First-principles data

HfMoN [P3m1]
functional: r2SCAN
cell volume: 41.07 Å³
number of formula units Z: 1

Y4MgTe5 [I4/m]
functional: r²SCAN+rVV10
cell volume: 568.8 Å³
number of formula units Z: 2